{"compound": "epitaxial Pr2O3 on Si(111)", "method": "r2SCAN with dielectric-dependent hybrid r2SCAN band edges", "remark": "this method failed its lab check; 4f levels left out", "valence band offset (hole barrier) [eV]": 2.31, "barrier from the valence band of Si to the conduction band of Pr₂O₃ [eV]": 3.80}
{"compound": "crystalline Ni₃Ta/a-Al₂O₃, interfacial oxygen 7 nm⁻²", "method": "r2SCAN with HSE06 band edges", "remark": "a learned potential made the glass; doubtful", "p-type barrier height [eV]": 3.102}
{"compound": "SbW/a-SiO₂", "method": "r2SCAN with HSE06 band edges", "remark": "a learned potential made the glass; doubtful", "p-type barrier height [eV]": 4.834}
{"compound": "crystalline NbZn/a-ZrO₂", "method": "r2SCAN with HSE06 band edges", "remark": "a learned potential made the glass; doubtful", "p-type barrier height [eV]": 3.986}
{"compound": "interface between Fe₃Si and CdS(000-1)", "method": "r2SCAN with HSE06 band edges", "remark": "this method failed a lab check: a barrier's change between two contacts on one III–V crystal; this method failed a lab check: a barrier's change between two nitrides or other such compounds on Si or Ge", "p-type barrier height [eV]": 2.05}
{"compound": "AlTa/a-ZrO₂", "method": "r2SCAN with HSE06 band edges", "remark": "a learned potential made the glass; doubtful", "p-type barrier height [eV]": 4.23}
{"compound": "Ba/a-HfO₂", "method": "r2SCAN with HSE06 band edges", "remark": "a learned potential made the glass; doubtful", "p-type barrier height [eV]": 4.57}
{"compound": "PdZr/a-Al₂O₃", "method": "r2SCAN with HSE06 band edges", "remark": "a learned potential made the glass; doubtful", "p-type barrier height [eV]": 4.417}